Simulation summary

formula  symmetry  system  theory  result
Ga<sub>4</sub>NbZr  C2/m  -  r²SCAN  density 7.60 g/cm^3; formation energy with respect to competing phases 29 meV per atom; energy of cohesion 4.39 eV per atom; density of states at the Fermi level 0.24 per eV per atom
NiCo<sub>2</sub>Rb<sub>2</sub>S<sub>4</sub>(110) surface  Fmmm  film thickness 9.8 Å  vdW-DF2  surface ionisation energy 4.00 eV